{"compound": "orthorhombic manganese aluminum germanide MnAl2Ge", "space_group": "Cmcm", "method": "r2SCAN", "electrons per atom (filled shells, Mn 3d)": 6.1, "band centre from the Fermi level (filled shells, Mn 3d) [eV]": -2.12, "electrons per atom (filled shells, Al 3p)": 2.1, "band centre from the Fermi level (filled shells, Al 3p) [eV]": -4.49, "electrons per atom (filled shells, Ge 4s)": 1.3, "band centre from the Fermi level (filled shells, Ge 4s) [eV]": -9.21}
{"compound": "tetragonal sodium lead palladium fluoride NaPbPdF6", "space_group": "P42nm", "method": "r2SCAN", "electrons per atom (filled shells, F 2p)": 5.6, "band centre from the valence band top (filled shells, F 2p) [eV]": -3.87}
{"compound": "tetragonal titanium molybdenum telluride Ti4MoTe4", "space_group": "I4/m", "method": "r2SCAN", "electrons per atom (filled shells, Te 5p)": 4.5, "band centre from the Fermi level (filled shells, Te 5p) [eV]": -4.05}
{"compound": "monoclinic Fe4OF7", "space_group": "P21", "method": "r2SCAN+U", "electrons per atom (filled shells, Fe 3d)": 6.0, "band centre from the valence band top (filled shells, Fe 3d) [eV]": -4.17, "electrons per atom (filled shells, O 2p)": 5.2, "band centre from the valence band top (filled shells, O 2p) [eV]": -3.32, "electrons per atom (filled shells, F 2p)": 5.7, "band centre from the valence band top (filled shells, F 2p) [eV]": -5.69}
{"compound": "Ti3InAl2", "space_group": "P4/mmm", "method": "r2SCAN", "electrons per atom (filled shells, Al 3p)": 2.4, "band centre from the Fermi level (filled shells, Al 3p) [eV]": -2.98}
{"compound": "rhombohedral barium palladium thorium oxide Ba4Pd3ThO12", "space_group": "R-3m", "method": "r2SCAN", "electrons per atom (filled shells, Ba 5p)": 5.9, "band centre from the valence band top (filled shells, Ba 5p) [eV]": -11.34, "electrons per atom (filled shells, Pd 4d)": 7.9, "band centre from the valence band top (filled shells, Pd 4d) [eV]": -3.67, "electrons per atom (filled shells, Th 6d)": 1.7, "band centre from the valence band top (filled shells, Th 6d) [eV]": -2.99}
{"compound": "monoclinic Li2ZrGeTe4", "space_group": "P2/m", "method": "r2SCAN+rVV10", "electrons per atom (filled shells, Zr 4d)": 2.8, "band centre from the Fermi level (filled shells, Zr 4d) [eV]": -2.97, "electrons per atom (filled shells, Ge 4s)": 1.9, "band centre from the Fermi level (filled shells, Ge 4s) [eV]": -7.19, "electrons per atom (filled shells, Ge 4p)": 2.1, "electrons per atom (filled shells, Te 5s)": 1.8}
{"compound": "Cu2CdGeSe3S", "space_group": "Cm", "method": "r2SCAN", "electrons per atom (filled shells, Ge 4p)": 2.2, "electrons per atom (filled shells, Se 4p)": 4.7, "band centre from the valence band top (filled shells, Se 4p) [eV]": -3.63, "electrons per atom (filled shells, S 3p)": 4.8, "band centre from the valence band top (filled shells, S 3p) [eV]": -4.21}
{"compound": "orthorhombic Hf-Cu-Ga compound HfCu2Ga3", "space_group": "Cmmm", "method": "r2SCAN", "electrons per atom (filled shells, Hf 5d)": 3.4, "band centre from the Fermi level (filled shells, Hf 5d) [eV]": -2.52, "electrons per atom (filled shells, Cu 3d)": 9.7, "band centre from the Fermi level (filled shells, Cu 3d) [eV]": -3.35, "electrons per atom (filled shells, Ga 4s)": 1.1, "band centre from the Fermi level (filled shells, Ga 4s) [eV]": -6.85}
{"compound": "orthorhombic sodium mercury gallium fluoride Na2HgGaF8", "space_group": "Cmmm", "method": "r2SCAN", "electrons per atom (filled shells, Hg 5d)": 9.5, "band centre from the valence band top (filled shells, Hg 5d) [eV]": -4.68, "electrons per atom (filled shells, Ga 4s)": 0.4, "band centre from the valence band top (filled shells, Ga 4s) [eV]": -4.91, "electrons per atom (filled shells, Ga 4p)": 0.5, "band centre from the valence band top (filled shells, Ga 4p) [eV]": -2.82}
{"compound": "orthorhombic yttrium tungsten oxide Y3WO7", "space_group": "Cmcm", "method": "r2SCAN+U", "electrons per atom (filled shells, Y 4d)": 1.1, "band centre from the valence band top (filled shells, Y 4d) [eV]": -4.15, "electrons per atom (filled shells, W 5d)": 3.2, "band centre from the valence band top (filled shells, W 5d) [eV]": -5.11, "electrons per atom (filled shells, O 2p)": 4.9, "band centre from the valence band top (filled shells, O 2p) [eV]": -3.78}
{"compound": "tetragonal LaNiRhSbP", "space_group": "P4/nmm", "method": "r2SCAN", "electrons per atom (filled shells, Rh 4d)": 8.4, "band centre from the Fermi level (filled shells, Rh 4d) [eV]": -2.88, "electrons per atom (filled shells, Sb 5s)": 1.5, "band centre from the Fermi level (filled shells, Sb 5s) [eV]": -10.50, "electrons per atom (filled shells, Sb 5p)": 3.3, "band centre from the Fermi level (filled shells, Sb 5p) [eV]": -4.04}
{"compound": "hexagonal chromium zinc carbide Cr2ZnC", "space_group": "P63/mmc", "method": "r2SCAN", "electrons per atom (filled shells, Cr 3d)": 5.2, "band centre from the Fermi level (filled shells, Cr 3d) [eV]": -2.53, "electrons per atom (filled shells, Zn 3d)": 10, "band centre from the Fermi level (filled shells, Zn 3d) [eV]": -7.24, "electrons per atom (filled shells, C 2p)": 3.3, "band centre from the Fermi level (filled shells, C 2p) [eV]": -4.92}
{"compound": "Zn(H2PO4)2·2H2O", "space_group": "P21/c", "method": "r2SCAN+rVV10", "electrons per atom (filled shells, O 2p)": 5.0, "band centre from the valence band top (filled shells, O 2p) [eV]": -3.29}
{"compound": "monoclinic yttrium scandium phosphide YSc5P6", "space_group": "C2/m", "method": "r2SCAN", "electrons per atom (filled shells, Y 4d)": 2.1, "electrons per atom (filled shells, Sc 3d)": 1.8, "electrons per atom (filled shells, P 3p)": 4.1, "band centre from the Fermi level (filled shells, P 3p) [eV]": -2.49}
{"compound": "monoclinic scandium magnesium hafnium arsenide Sc2MgHfAs4", "space_group": "P2/m", "method": "r2SCAN", "electrons per atom (filled shells, Sc 3d)": 1.8, "electrons per atom (filled shells, Hf 5d)": 2.8, "electrons per atom (filled shells, As 4s)": 1.6, "band centre from the Fermi level (filled shells, As 4s) [eV]": -10.79, "electrons per atom (filled shells, As 4p)": 4.2, "band centre from the Fermi level (filled shells, As 4p) [eV]": -2.70}